{"formula": "Li4Ni3GaGe2", "sg": "R-3m, rhombohedral", "xc": "DFT-r2SCAN", "ρ_calc [g/cm^3]": 5.79, "cohesive energy Ec [eV atom⁻¹]": 3.40, "DOS(EF) [per eV per atom]": 0.381}
{"formula": "CaPt5", "sg": "P6/mmm, hexagonal", "xc": "DFT-r2SCAN", "net spin moment [μ_B/atom]": 0.00}
{"formula": "Li2CuAuO4", "sg": "P-1, triclinic", "xc": "DFT-r2SCAN", "E_form [eV atom⁻¹]": -1.10}
{"formula": "Hf2ZrS6", "case": "nanosheet, under an in-plane biaxial strain of +0.75%", "xc": "HSEsol", "calculated bandgap energy [eV]": 1.98}
{"formula": "Heusler ScPd2Sn", "measured": "band gap 0 eV (BiF3 type, a metal, no gap)", "xc": "MS2", "calculated bandgap energy [eV]": 0.00}
{"formula": "BBO", "sg": "Pbca, orthorhombic", "measured": "BaB2O4 (β, R3c): density 3.849 g/cm³", "xc": "DFT-r2SCAN", "ρ_calc [g/cm^3]": 3.75, "cohesive energy Ec [eV atom⁻¹]": 6.57}
{"formula": "hexagonal La2O3", "sg": "P-3m1", "xc": "PET-OMAD-S (machine-learned potential)", "remark": "doubtful: it relaxed to a cell whose proportions differ from the given one's by over 8%", "frequency of the lowest Γ-point optical mode (negative values denote imaginary frequencies) [cm-1]": 116.2}
{"formula": "BaNiS2", "sg": "P4/nmm, tetragonal", "measured": "density 4.93 g/cm³ (tetragonal, single crystal, from cell volume, X-ray)", "xc": "r2SCAN+rVV10", "ρ_calc [g/cm^3]": 4.93, "cohesive energy Ec [eV atom⁻¹]": 4.78, "DOS(EF) [per eV per atom]": 0.26}